DFT results

Formula  Space group  Theory  Calculated E_g,dir − E_g (G0W0, no excitonic effects) [eV]
triclinic Li4Mg24Zn8Hf3O40  P1  G₀W₀@r2SCAN  0.02